## PdCu3 (I4/mmm)
DFT-r2SCAN results
energy above hull (E_hull): 12 meV/atom
cohesive energy (E_coh): 4.04 eV atom⁻¹
N(EF): 0.31 per eV per atom
unenhanced Sommerfeld coefficient γ: 2.92 mJ/(mol K²)
crystallographic density Dx: 9.95 g cm⁻³
observed: PdCu3 (Fm-3m): Sommerfeld coefficient = 3.08 mJ/(mol K²) (disordered)